First-principles data

alpha-aluminium oxide, La-Si pair (LaAl–SiAl)
functional: r²SCAN
binding energy Eb ((La(Al)–Si(Al)) (q = +3) from La(Al) (q = +2) + Si(Al) (q = +1), isolated defects minus complex): -0.48 eV
binding energy Eb ((La(Al)–Si(Al)) (q = +2) from La(Al) (q = +1) + Si(Al) (q = +1), isolated defects minus complex): -0.13 eV
binding energy Eb ((La(Al)–Si(Al)) (q = +1) from La(Al) (q = 0) + Si(Al) (q = +1), isolated defects minus complex): 0.24 eV
binding energy Eb ((La(Al)–Si(Al)) (q = -1) from La(Al) (q = 0) + Si(Al) (q = -1), isolated defects minus complex): 0.49 eV

4H-SiC (space group P63mc), Si on C's site next to interstitial C
functional: HSE06
remark: Si_C–C_i(+4) has rearranged away from the named sites; Si_C–C_i(+4) may not be converged
binding energy Eb ((Si(C)–C(i)) (q = +4) from Si(C) (q = +1) + C(i) (q = +2) + h⁺, isolated defects minus complex): 5.28 eV

zinc telluride, P-vacancy pair (PTe–VTe)
functional: HSE06
remark: the host may rearrange around P_Te–v_Te(-1); P_Te–v_Te can rearrange into a lower defect; v_Te can rearrange into a lower defect
binding energy Eb (Fermi energy at the conduction band edge, isolated defects minus complex): 0.22 eV

alpha-quartz silicon(IV) oxide (space group P3221, trigonal), Al-B pair (AlSi–BSi)
functional: HSE06
remark: the host may rearrange around Al_Si–B_Si(+1)
binding energy Eb ((Al(Si)–B(Si)) (q = +1) from Al(Si) (q = 0) + B(Si) (q = +1), isolated defects minus complex): 1.22 eV

beta-Si3N4 (space group P63/m), Al on Si's site next to C on Si's site
functional: r²SCAN
remark: the host may rearrange around Al_Si–C_Si(+1)
binding energy Eb ((Al(Si)–C(Si)) (q = +1) from Al(Si) (q = 0) + C(Si) (q = +1), isolated defects minus complex): 0.57 eV

elemental silicon, B-B pair (BSi–BSi)
functional: HSE06
binding energy Eb ((B(Si)–B(Si)) (q = 0) from B(Si) (q = -1) + B(Si) (q = -1) + 2 h⁺, isolated defects minus complex): -0.51 eV
binding energy Eb ((B(Si)–B(Si)) (q = -2) from B(Si) (q = -1) + B(Si) (q = -1), isolated defects minus complex): -1.06 eV

bixbyite indium sesquioxide (space group Ia-3, cubic), Zr-Zr pair (ZrIn–ZrIn)
functional: HSE06
binding energy Eb (Fermi level at the host's own trapped hole's level, isolated defects minus complex): -0.27 eV
binding energy Eb (Fermi energy at mid-gap, isolated defects minus complex): -0.27 eV
binding energy Eb (Fermi energy at the conduction band edge, isolated defects minus complex): -0.27 eV
binding energy Eb (neutral defects, isolated defects minus complex): -0.27 eV

zircon-type hafnium(IV) silicate, F-La pair (FO–LaHf)
functional: PBE0
remark: the host may rearrange around F_O–La_Hf(-2); the host may rearrange around F_O(-1)
binding energy Eb ((F(O)–La(Hf)) (q = -2) from F(O) (q = -1) + La(Hf) (q = -1), isolated defects minus complex): -0.03 eV

baddeleyite (zirconium oxide), C-Ca pair (CO–CaZr)
functional: r²SCAN
remark: C_O(+6) may not be converged
binding energy Eb ((C(O)–Ca(Zr)) (q = +4) from C(O) (q = +6) + Ca(Zr) (q = -2), isolated defects minus complex): 3.04 eV

HfZrO4 (space group Pc), Ga on Hf's site next to La on Zr's site, an ordered alloy
functional: PBE0
binding energy Eb ((Ga(Hf)–La(Zr)) (q = -2) from Ga(Hf) (q = -1) + La(Zr) (q = -1), isolated defects minus complex): 0.07 eV

hexagonal boron nitride, N-N pair (NB–NB)
functional: r²SCAN
remark: the host may rearrange around N_B–N_B(-1); the host may rearrange around N_B(-1)
binding energy Eb ((N(B)–N(B)) (q = -1) from N(B) (q = -1) + N(B) (q = 0), isolated defects minus complex): 0.62 eV

cubic Y2O3 (space group Ia-3), Zr on Y's site next to Zr on Y's site
functional: HSE06
binding energy Eb ((Zr(Y)–Zr(Y)) (q = +2) from Zr(Y) (q = +1) + Zr(Y) (q = +1), isolated defects minus complex): -0.31 eV
binding energy Eb ((Zr(Y)–Zr(Y)) (q = 0) from Zr(Y) (q = 0) + Zr(Y) (q = 0), isolated defects minus complex): 0.28 eV
binding energy Eb ((Zr(Y)–Zr(Y)) (q = -1) from Zr(Y) (q = -1) + Zr(Y) (q = 0), isolated defects minus complex): 0.18 eV
binding energy Eb ((Zr(Y)–Zr(Y)) (q = -2) from Zr(Y) (q = -1) + Zr(Y) (q = -1), isolated defects minus complex): -0.08 eV

monoclinic hafnium dioxide (space group P21/c, monoclinic), Al-Mg pair (AlHf–MgHf)
functional: r²SCAN
binding energy Eb ((Al(Hf)–Mg(Hf)) (q = -3) from Al(Hf) (q = -1) + Mg(Hf) (q = -2), isolated defects minus complex): -0.19 eV

zinc-blende Si0.5Ge0.5, C-F pair (C(Si)–F(i)), ordered alloy
functional: r²SCAN
remark: C_Si–F_i(+1) can rearrange into a lower defect; C_Si(0) can rearrange into a lower defect; F_i(+1) can rearrange into a lower defect; F_i can rearrange into a lower defect
binding energy Eb ((C(Si)–F(i)) (q = +1) from C(Si) (q = 0) + F(i) (q = +1), isolated defects minus complex): 0.34 eV

β-Ga2O3 (space group C2/m), Mg on Ga's site next to S on O's site
functional: r²SCAN
remark: S_O(+4) may not be converged; the host may rearrange around S_O(+4)
binding energy Eb ((Mg(Ga)–S(O)) (q = +3) from Mg(Ga) (q = -1) + S(O) (q = +4), isolated defects minus complex): 1.96 eV

CuAu-I ordered In0.5Ga0.5As (space group P-4m2, tetragonal), S-vacancy pair (SAs–VGa), ordered alloy
functional: r²SCAN
remark: v_Ga can rearrange into a lower defect
binding energy Eb ((S(As)–V(Ga)) (q = -1) from S(As) (q = +1) + V(Ga) (q = -2), isolated defects minus complex): 1.12 eV
binding energy Eb ((S(As)–V(Ga)) (q = -2) from S(As) (q = +1) + V(Ga) (q = -3), isolated defects minus complex): 1.30 eV

indium monophosphide, Cd-S pair (CdIn–SP)
functional: HSE06
binding energy Eb (Fermi energy at the valence band edge, isolated defects minus complex): 0.53 eV
binding energy Eb (Fermi energy at mid-gap, isolated defects minus complex): 0.53 eV
binding energy Eb (Fermi energy at the conduction band edge, isolated defects minus complex): 0.53 eV
binding energy Eb (neutral defects, isolated defects minus complex): 1.88 eV

indium gallium zinc oxide (space group P2/m, monoclinic), N-W pair (NO–WIn), ordered alloy
functional: HSE06
remark: N_O–W_In(+7) has rearranged away from the named sites; N_O–W_In(+7) may not be converged; N_O(+5) may not be converged; W_In(+3) may not be converged
binding energy Eb (Fermi energy at the valence band edge, isolated defects minus complex): -2.61 eV

aluminium nitride, Sc-Si pair (ScAl–SiAl)
functional: HSE06
binding energy Eb ((Sc(Al)–Si(Al)) (q = +1) from Sc(Al) (q = 0) + Si(Al) (q = +1), isolated defects minus complex): 0.09 eV
binding energy Eb ((Sc(Al)–Si(Al)) (q = 0) from Sc(Al) (q = 0) + Si(Al) (q = +1) + e⁻, isolated defects minus complex): 0.57 eV
binding energy Eb ((Sc(Al)–Si(Al)) (q = -1) from Sc(Al) (q = 0) + Si(Al) (q = -1), isolated defects minus complex): 0.73 eV

gallium monoarsenide, In-O pair (InGa–OAs)
functional: HSE06
binding energy Eb (Fermi energy at the valence band edge, isolated defects minus complex): 0.30 eV
binding energy Eb (Fermi energy at mid-gap, isolated defects minus complex): 0.30 eV
binding energy Eb (neutral defects, isolated defects minus complex): 0.34 eV

zirconium(IV) silicate (space group I41/amd, tetragonal), vacancy-H pair (V(Si)–H(i))
functional: PBE0
remark: the host may rearrange around v_Si–H_i(0); the host may rearrange around v_Si(-1); v_Si can rearrange into a lower defect
binding energy Eb ((V(Si)–H(i)) (q = 0) from V(Si) (q = -1) + H(i) (q = +1), isolated defects minus complex): 2.46 eV

wurtzite ZnO (space group P63mc), Mg on Zn's site next to Mg on Zn's site
functional: HSE06
binding energy Eb ((Mg(Zn)–Mg(Zn)) (q = 0) from Mg(Zn) (q = 0) + Mg(Zn) (q = 0), isolated defects minus complex): -0.01 eV

cuprite (dicopper oxide), Cl-Zn pair (ClO–ZnCu)
functional: HSE06
remark: Cl_O–Zn_Cu(+2) is lower with its parts further apart
binding energy Eb ((Cl(O)–Zn(Cu)) (q = +2) from Cl(O) (q = +1) + Zn(Cu) (q = +1), isolated defects minus complex): -0.83 eV

magnesium monoxide, vacancy-H pair (V(Mg)–H(i))
functional: r²SCAN
binding energy Eb ((V(Mg)–H(i)) (q = 0) from V(Mg) (q = -1) + H(i) (q = +1), isolated defects minus complex): 2.40 eV
binding energy Eb ((V(Mg)–H(i)) (q = -1) from V(Mg) (q = -2) + H(i) (q = +1), isolated defects minus complex): 2.82 eV
binding energy Eb ((V(Mg)–H(i)) (q = -3) from V(Mg) (q = -2) + H(i) (q = -1), isolated defects minus complex): -0.56 eV